Calculations on La3Sc2Se7 [C2/m] with r2SCAN+rVV10 yield a lanthanum 5d density of states at the Fermi energy per eV per lanthanum atom of 0.23, a lanthanum 4f density of states at the Fermi energy per eV per lanthanum atom of 0.045, a scandium 3d density of states at the Fermi energy per eV per scandium atom of 0.36 and a selenium 4p density of states at the Fermi energy per eV per selenium atom of 0.018.

With r2SCAN meta-GGA, we obtain for V7W6 [R-3m] a vanadium 3d density of states at the Fermi energy per eV per vanadium atom of 0.72 and a tungsten 5d density of states at the Fermi energy per eV per tungsten atom of 0.49.

With r2SCAN meta-GGA, we obtain for YZrRh2 [P4/mmm] an yttrium 4d density of states at the Fermi energy per eV per yttrium atom of 0.35, a zirconium 4d density of states at the Fermi energy per eV per zirconium atom of 0.92 and a rhodium 4d density of states at the Fermi energy per eV per rhodium atom of 0.60.

Calculations on telluropalladinite (Pd9Te4) with r2SCAN meta-GGA yield a palladium 4d density of states at the Fermi energy per eV per palladium atom of 0.26, a tellurium 5s density of states at the Fermi energy per eV per tellurium atom of 0.059 and a tellurium 5p density of states at the Fermi energy per eV per tellurium atom of 0.40.

With r2SCAN meta-GGA, we obtain for Pt2Sn3Sr2 [C2/m] a strontium 4d density of states at the Fermi energy per eV per strontium atom of 0.49, a platinum 5d density of states at the Fermi energy per eV per platinum atom of 0.22, a tin 5s density of states at the Fermi energy per eV per tin atom of 0.054 and a tin 5p density of states at the Fermi energy per eV per tin atom of 0.41.

With r2SCAN meta-GGA, we obtain for Cu3NbO12Ti3 [R-3] a copper 3d density of states at the Fermi energy per eV per copper atom of 0.33, a titanium 3d density of states at the Fermi energy per eV per titanium atom of 0.10, a niobium 4d density of states at the Fermi energy per eV per niobium atom of 0.087 and an oxygen 2p density of states at the Fermi energy per eV per oxygen atom of 0.12.

Calculations on Al2Co9V [P4/mmm] with r2SCAN meta-GGA yield a vanadium 3d density of states at the Fermi energy per eV per vanadium atom of 0.66, a cobalt 3d density of states at the Fermi energy per eV per cobalt atom of 0.72 and an aluminum 3p density of states at the Fermi energy per eV per aluminum atom of 0.35.

With r2SCAN meta-GGA, we obtain for Ga3Mg2Zn [Cm] a zinc 3d density of states at the Fermi energy per eV per zinc atom of 0.009, a gallium 4s density of states at the Fermi energy per eV per gallium atom of 0.039 and a gallium 4p density of states at the Fermi energy per eV per gallium atom of 0.27.

With r2SCAN meta-GGA, we obtain for AuCo2Zn3 [Cmmm] a cobalt 3d density of states at the Fermi energy per eV per cobalt atom of 0.28, a gold 5d density of states at the Fermi energy per eV per gold atom of 0.053 and a zinc 3d density of states at the Fermi energy per eV per zinc atom of 0.005.

Calculations on YAgAl3 [I-4m2] with r2SCAN meta-GGA yield an yttrium 4d density of states at the Fermi energy per eV per yttrium atom of 0.47, a silver 4d density of states at the Fermi energy per eV per silver atom of 0.042 and an aluminum 3p density of states at the Fermi energy per eV per aluminum atom of 0.16.

With r2SCAN+rVV10, we obtain for 1T-PtSe2 [P-3m1] a platinum 5d density of states at the Fermi energy per eV per platinum atom of 0.069 and a selenium 4p density of states at the Fermi energy per eV per selenium atom of 0.078.

Calculations on Al3Pd2Sr [Cmcm] with r2SCAN meta-GGA yield a strontium 4d density of states at the Fermi energy per eV per strontium atom of 0.53, a palladium 4d density of states at the Fermi energy per eV per palladium atom of 0.21 and an aluminum 3p density of states at the Fermi energy per eV per aluminum atom of 0.42.